Task: estimate the DFT (r2SCAN) result for AgZrP2 in No. 129.
Answer: volume of the unit cell 136.2 Å³ and number of formula units Z 2

Task: estimate the PET-OMat-S (machine-learned potential) result for ordered W0.5Mo0.5N in No. 164.
Answer: unit cell volume 40.50 Å³ and number of atoms in the cell 4

Task: estimate the DFT (r2SCAN) result for Hg2Mn2STe3 in No. 47.
Answer: volume of the conventional unit cell 202.7 Å³, number of formula units Z 1 and volume per atom 25.33 Å³

Q: What does DFT (PBEsol) give for Pu2Pt2Ge in No. 127 (remark: not the ground state)?
A: The cell volume is 204.4 Å³ and the number of atoms in the cell is 10.

Task: estimate the DFT (PBEsol) result for TlAlPAs in No. 25.
Answer: unit cell volume 198.9 Å³ and number of formula units Z 2

Task: estimate the DFT (PBEsol) result for Ga3NP2 in No. 44.
Answer: unit cell volume (Z = 2) 201.2 Å³ and volume per atom 16.77 Å³

Q: What does PET-OMat-S (machine-learned potential) give for Sb4Al3P6As in No. 160?
A: The unit cell volume (hexagonal axes) is 1197 Å³ and the number of atoms in the cell is 42.

Q: What does r²SCAN+D3(BJ) give for Mo3S4Se2 in No. 8?
A: The volume of the conventional unit cell (18 atoms) is 336.1 Å³.

Task: estimate the DFT (PBEsol) result for Pd3Al2Sn3 in R-3m.
Answer: cell volume V (hexagonal axes) 436.3 Å³, number of formula units Z 3 and volume per atom 18.18 Å³

Task: estimate the DFT (r2SCAN) result for ordered Ba0.8Ca0.2Se in No. 139.
Answer: unit-cell volume (20 atoms) 697.2 Å³

Q: What does DFT (r2SCAN) give for Hf5Ti5Si6 in Amm2?
A: The unit-cell volume is 533.8 Å³, the number of formula units Z is 2 and the volume per atom is 16.68 Å³.

Q: What does DFT (PBEsol) give for Zr2PtIrSi2 in No. 31?
A: The volume of the unit cell (Z = 2) is 191.0 Å³ and the volume per atom is 15.92 Å³.

Q: What does DFT (r2SCAN) give for InHfNbO6 in No. 163?
A: The volume of the conventional unit cell is 221.9 Å³ and the number of formula units Z is 2.

Q: What does PET-OMat-S (machine-learned potential) give for Al7Te10 in No. 155?
A: The unit-cell volume (hexagonal axes, 102 atoms) is 3483 Å³.

Task: estimate the SCAN result for SrAu2Cd in R-3m.
Answer: unit cell volume (hexagonal axes) 295.4 Å³, number of atoms in the cell 12 and volume per atom 24.62 Å³

Q: What does DFT (PBEsol) give for SiO2 in No. 9?
A: The cell volume V (Z = 8) is 372.2 Å³.

Q: What does DFT (r2SCAN) give for Ce2CdN2Se2 in No. 137?
A: The cell volume V (14 atoms) is 292.3 Å³.

Task: estimate the PBEsol+U result for TiGeN2O in No. 9.
Answer: unit cell volume (20 atoms) 312.6 Å³

Q: What does DFT (r2SCAN) give for KAlS2 in No. 119?
A: The volume of the unit cell (8 atoms) is 180.8 Å³ and the volume per atom is 22.60 Å³.

Task: estimate the r²SCAN+rVV10 result for μ-Nb6Co7 in R-3m.
Answer: unit cell volume (hexagonal axes, 39 atoms) 535.9 Å³

Task: estimate the DFT (PBEsol) result for Al2C in No. 194.
Answer: volume of the conventional unit cell 78.34 Å³, number of formula units Z 2 and volume per atom 13.06 Å³

Q: What does PBEsol+D3(BJ) give for ZnSiN2 in P-6m2?
A: The volume of the conventional unit cell (4 atoms) is 44.61 Å³.

Task: estimate the DFT (r2SCAN) result for Mo3Al3SiGe2 in C2.
Answer: unit-cell volume (Z = 2) 264.0 Å³

Q: What does PET-MAD-S 1.6 (machine-learned potential) give for ordered Ba0.5Sr0.5PbO3 in No. 44?
A: The unit cell volume (20 atoms) is 307.6 Å³ and the volume per atom is 15.38 Å³.